InPuBr4 [C2/c] by r2SCAN+U -> mean net atomic charge of In from Bader analysis 0.78 e, mean net atomic charge of Pu from Bader analysis 1.95 e, mean net atomic charge of Br from Bader analysis -0.68 e
Sc2Au2Ga [P4/mbm] by r²SCAN -> Re εr at 633 nm wavelength -1.8, imaginary dielectric function ε2(633 nm) 18
YGaCl6 [R-3] by SevenNet-0 (machine-learned potential) -> softest optical mode frequency at q = 0 (negative if unstable) 81.42 1/cm
amorphous Ge8Se92 by r2SCAN+rVV10 (remark: a learned potential made the glass) -> density 4.19 g/cm^3
V3Si2O8 [P21/c] by r2SCAN+rVV10 -> V/N 10.8 Å³/atom
La3SbP [Pnma] by r2SCAN+rVV10 -> V/N 30.6 Å³/atom
Fm-3m Al(100)/I-43d Bi4Ge3O12(100) junction by r2SCAN+rVV10 -> minimum distance across the interface d_min 1.75 Å, interface dipole Δ -0.674 eV
Mg5RhCu4 [P4/mmm] by r²SCAN -> Fermi-level DOS projected onto Rh 4d orbitals (per eV per Rh atom) 0.36, Fermi-level DOS projected onto Cu 3d orbitals (per eV per Cu atom) 0.055
CrSnTe4 [Imma] by r2SCAN+rVV10 -> shortest Cr–Te bond length 2.72 Å, shortest Sn–Te bond length 2.91 Å
Fe6OF11 [P1] by r2SCAN+U -> elastic stiffness constant C44 32.4 GPa, elastic stiffness constant C55 53.3 GPa, elastic stiffness constant C66 68.5 GPa, elastic stiffness constant C14 3.9 GPa, elastic stiffness constant C15 -1.8 GPa, elastic stiffness constant C16 -1.8 GPa
NaSnGeCl5 [C2/c] by r2SCAN+rVV10 -> formation energy per atom -1.30 eV atom⁻¹
antiperovskite Ti3InC [Pm-3m] by r²SCAN -> density 5.93 g/cm^3, decomposition energy ΔEd (compound minus competing phases) -10 meV per atom, atomization energy per atom 5.46 eV atom⁻¹, density of states at the Fermi energy 0.63 per eV per atom
Cs2PtICl3 [Amm2] by r2SCAN+rVV10 -> E_hull 56 meV per atom, atomization energy per atom 3.37 eV atom⁻¹, density 4.37 g/cm^3, ΔEf with SOC -1.491 eV atom⁻¹
BaPbBr [R-3m] by rev-vdW-DF2 -> bulk modulus K 28 GPa
Cu2ZrSeS2 [C2/m] by HSE06 + spin-orbit coupling -> Seebeck coefficient at zero doping and 600 K with 1/τ(E) ∝ DOS(E) 278 μV K⁻¹
Ni4Sn3Sb [C2/c] by r²SCAN -> average DOS within approximately ±0.4 eV of the Fermi level 0.451 states/eV per atom, relative energy E_rel (reference: Pmm2 ordering) -1.327 meV per atom
MnZrBr6 [P-31c] by HSE -> theoretical electronic band gap 3.38 eV
In14BiSb [Amm2] by r²SCAN -> EFG Vzz (Bi) 38.2 ×10²¹ V/m², EFG asymmetry parameter η at the Bi site 0.53, size of the Bi NMR quadrupolar coupling CQ 390 MHz, highest Bi NQR frequency 63.5 MHz, EFG Vzz (Sb) 11.9 ×10²¹ V/m², EFG asymmetry parameter η at the Sb site 0.45
Ta6Nb [R-3] by r2SCAN+rVV10 -> V/N 17.9 Å³/atom
amorphous Al31Ti30Hf28Sr11 oxide by r2SCAN+rVV10 (remark: a learned potential made the glass) -> density 5.538 g/cm^3, Young modulus 124.584 GPa, cation coordination number (mean) 5.721, average nearest-neighbor bond length 2.060 Å, formation energy E_f -3.415 eV atom⁻¹
CaSn(BO3)2 [R-3], O vacancy by DD-RSH-CAM (remark: further charges may be stable) -> (2+/0) charge transition level above the VBM 4.79 eV, (2+/0) charge transition level below the CBM 3.19 eV
NaCa12Sn4SbTe18 [Cm] by r²SCAN -> density 4.80 g/cm^3, decomposition energy ΔEd (compound minus competing phases) 17 meV per atom, atomization energy per atom 3.68 eV atom⁻¹
Ca2Zn15In2 [R-3m] by r²SCAN -> formation energy per atom -0.19 eV atom⁻¹
Fm-3m PbS(110) on R-3c PrAlO3(11-20) by r2SCAN+rVV10 -> ideal work of separation (W_sep) 1.03 J/m2, minimum distance across the interface d_min 2.31 Å, interface dipole Δ -0.49 eV
CrHfF6 [I4/mmm] by r2SCAN+U (remark: Some of its fitted couplings may be false, so none of these values can be relied on) -> Weiss constant θ -4.6 K
Cu3TaSe3S [R3m] by r2SCAN + spin-orbit coupling -> undoped electrical conductivity over relaxation time along the a axis at 900 K 0.00018 ×10¹⁸ per Ω m s, ratio of c-axis electrical conductivity to relaxation time at 900 K without doping 0.00018 ×10¹⁸ per Ω m s
FeCo3Pd [P21/m] by GGA-PBEsol -> V/N 11.6 Å³/atom
AgAlGe2O6 [C2/c], manganese substitutional on aluminum, in equilibrium with the host's decomposition products by r2SCAN with HSE06 band edges (remark: further charges may be stable) -> defect formation energy at the valence band maximum (q = +2) 1.70 eV, defect formation energy at the valence band maximum (q = -1) 3.39 eV
LiMoP2O7 [P21] by r2SCAN+U and HSE06 (remark: signs depend on the cell's orientation) -> piezoelectric charge coefficient d14 -1.3 pC/N, piezoelectric charge coefficient d16 -0.8 pC/N, piezoelectric charge coefficient d21 0.1 pC/N, piezoelectric charge coefficient d22 -0.1 pC/N, piezoelectric charge coefficient d23 -2.5 pC/N, piezoelectric charge coefficient d25 -1.1 pC/N
lead(II) zirconate [R-3], hole carriers by HSE06 + spin-orbit coupling -> thermopower S with 1e+18 carriers/cm³ at 600 K 578 μV K⁻¹, thermopower S with 1e+19 carriers/cm³ at 600 K 381 μV K⁻¹, thermopower S with 1e+20 carriers/cm³ at 600 K 196 μV K⁻¹, thermopower S with 1e+21 carriers/cm³ at 600 K 67 μV K⁻¹
ZnCr5Se8 [F-43m], absolute temperature 300 K by r²SCAN -> cubic anharmonic force as a percentage of the harmonic force at classical thermal displacements 19, percent of heat-carrying phonon scattering due to four-phonon processes 5, wave-like tunneling share of κL in percent 4
CuGa3P2Se2 [P-4m2] by r²SCAN -> r.m.s. amplitude of thermal vibration of Cu along the c-axis at T = 298 K 0.123 Å, rms vibrational amplitude of copper in a direction perpendicular to c at 298 K 0.124 Å, r.m.s. amplitude of thermal vibration of Ga along the c-axis at T = 298 K 0.090 Å, rms vibrational amplitude of gallium in a direction perpendicular to c at 298 K 0.087 Å, r.m.s. amplitude of thermal vibration of P along the c-axis at T = 298 K 0.084 Å, rms vibrational amplitude of phosphorus in a direction perpendicular to c at 298 K 0.080 Å